Ge3 P2 Pt1 (space group P1) by r2SCAN meta-GGA -> average Bader volume per Pt atom 21.2 Å^3, average Bader volume per Ge atom 16.6 Å^3, average Bader volume per P atom 20.1 Å^3
K5 O10 V3 (space group P41212) by r2SCAN meta-GGA -> average Bader volume per K atom 20.0 Å^3, average Bader volume per V atom 7.7 Å^3, average Bader volume per O atom 18.7 Å^3